SrHfTiIr2 in I-4m2, no. 119 by r²SCAN -> shear modulus G 26.0 GPa, Young's modulus of elasticity 72.8 GPa, Poisson's ratio ν 0.40, crystallographic density Dx 10.8 g/cc, incompressibility K 122 GPa, universal anisotropy index A^U 2.5
AcFeTeO6 in P-31c, no. 163 by r2SCAN+U -> CBM effective mass 6.70 mₑ
ZrTeSe in P-3m1, no. 164, chemically disordered alloy by r2SCAN+rVV10 -> enthalpy of formation -1.3 eV per atom
Ir3Rh in P4/mmm, no. 123 by HSE -> computed bandgap 0.0 eV
Na2SrSnI6 in R3, no. 146, substitutional Cs impurity at the Na site (site 2 of 2), 1 in 6 by HSE -> computed width of the largest electronic gap close to EF 3.630 eV, computed energy separation between the highest filled and lowest empty states 3.630 eV
MoTeS on WSSe by HSE06 with r2SCAN's spin-orbit shift -> computed band gap of WSSe 1.90 eV, computed band gap of MoTeS 1.49 eV
Sc6CoCu in I4/mmm, no. 139 by r²SCAN -> average Bader volume of Sc 18.7 Å³, average Bader volume of Co 27.6 Å³, average Bader volume of Cu 25.8 Å³
MgZnTe2 in I-42d, no. 122, Mg self-interstitial, in the growth that favours it most by r2SCAN+rVV10 with HSE06 band edges -> E_f(q = +2, EF = E_VBM) -0.81 eV, E_f(q = +1, EF = E_VBM) 1.18 eV
V2MoMn in Pmma, no. 51 by HSE -> density of states within about 0.4 eV of the Fermi energy 0.453 states/eV per atom
Mg2GaTaN4 in Pmn2_1, no. 31, at 600 K by r²SCAN -> intragrain lattice thermal conductivity along a for a grain size of 100 nm 13 W m-1 K-1, lattice thermal conductivity along the b axis within a single 100 nm grain 6.7 W m-1 K-1, intragrain lattice thermal conductivity along c for a grain size of 100 nm 10 W m-1 K-1
K2Sn(NH2)6 in R-3, no. 148, hole carriers by r2SCAN + SOC (remark: The holes are so heavy that they may hop rather than move in bands, which the calculation assumes) -> thermopower at 900 K for a doping level of 1e+18 cm⁻³ 838 uV/K, thermopower at 900 K for a doping level of 1e+19 cm⁻³ 640 uV/K, thermopower at 900 K for a doping level of 1e+20 cm⁻³ 441 uV/K, thermopower at 900 K for a doping level of 1e+21 cm⁻³ 241 uV/K
ZrTiAu2Ge4 in P4mm, no. 99 by r²SCAN -> imaginary part of the interband dielectric function at 3 eV 18, imaginary part of the interband dielectric function at 5 eV 9.6
PbCu2GeO4 in I222, no. 23 by mBJ -> computed smallest direct gap 1.258 eV
LaAg8Al4 in I4/mmm, (321) surface by r²SCAN -> surface energy per unit area 1.2 J/m²
TlSiF5 in Imm2 by r2SCAN shifted to the HSE06 gap -> RI (long-wavelength limit) 1.47, electronic part of the relative permittivity (εel) 2.16, index of refraction at 589 nm 1.48, zero-frequency electronic birefringence Δn(0) 0.006, 589 nm birefringence 0.006, Abbe number 48
Hf3O3N2 in Cm, S on N's site, site 2a at 0.82 0 0.06 by DD-RSH-CAM (remark: further charges may be stable) -> (1−/1+) defect level above the top of the valence band 4.52 eV, (1−/1+) defect level below the bottom of the conduction band 0.84 eV, (2−/1−) defect level above the top of the valence band 4.75 eV, (2−/1−) defect level below the bottom of the conduction band 0.61 eV, (3−/2−) defect level above the top of the valence band 5.13 eV, (3−/2−) defect level below the bottom of the conduction band 0.23 eV
ecandrewsite (zinc metatitanate), substitutional Nb impurity at the Ti site by DD-RSH-CAM -> (0/1+) defect level above the top of the valence band 4.41 eV, (0/1+) defect level below the bottom of the conduction band 1.65 eV, (1−/0) defect level above the top of the valence band 5.43 eV, (1−/0) defect level below the bottom of the conduction band 0.63 eV
CuNiInF6 in P-31c, no. 163 by r2SCAN+U -> D(EF) 0.13 per eV per atom
NbV2Sn in Ama2 by r2SCAN + SOC -> spin magnetization μ₀M 0.18 T
Cd2TeSe in I-42d, Te on Cd's site by r2SCAN+rVV10 with HSE06 band edges -> zero-phonon energy for electron capture at a centre of charge +1 0.85 eV, relaxation energy E_rel (electron capture, initial charge +1) 0.45 eV, ⟨ħω⟩ (e⁻ capture, initial q = +1) 14 meV, classical electron capture barrier for charge state +1 0.09 eV, luminescence band maximum for radiative capture of an electron by the defect with charge +1 0.40 eV, PL FWHM (300 K, electron capture, initial charge +1) 0.37 eV
Nb3Ga2 in P4/mbm by r²SCAN (remark: without LO-TO splitting) -> highest optical phonon frequency at Γ 315 cm⁻¹
SrAlSn3 in C2/m, no. 12 by r²SCAN -> smallest aluminum–aluminum separation d_min 2.66 Å, nearest-neighbour Al–Sn distance 2.87 Å, smallest tin–tin separation d_min 2.91 Å, nearest-neighbour Sr–Sn distance 3.38 Å
HfVAl2 in P4/mmm, no. 123, neutral vanadium monovacancy, 32-atom cell, from the pure elements by vdW-DF-C09 (remark: doubtful: it includes the strain energy of another functional's geometry) -> E_f 1.0 eV
RbTlLiMnH6 in P3m1, no. 156 by HSE -> computed bandgap 2.1 eV